Computed values

Crystal & Space group & Method & Result \\
\hline
film of V$_3$S(110) [I-42m] on SrSi$_6$N$_8$(100) [Imm2] & - & r2SCAN+rVV10 & minimum atom–atom distance between film and substrate 1.93 Å; interface dipole -1.09 eV \\
CoCuFrS$_2$ & I-4m2 & r²SCAN & main component V$_{zz}$ of the EFG tensor at Fr -17.0 ×10²¹ V/m²; francium electric field gradient (EFG) asymmetry parameter 0.01; main component V$_{zz}$ of the EFG tensor at Cu 0.94 ×10²¹ V/m²; copper electric field gradient (EFG) asymmetry parameter 0.01; Cu quadrupolar coupling magnitude 5.01 MHz; position of the highest-frequency peak in the copper NQR spectrum 2.51 MHz \\
B$_2$O$_4$SSc$_2$Se & Cm & HSE06+BSE & electron–hole binding energy of the lowest direct excitonic state 0.585 eV; energy of the first bright exciton 2.467 eV \\
GeO$_3$Rb$_2$ & P2$_1$/c & r2SCAN + SOC & r2SCAN gap with SOC 3.77 eV \\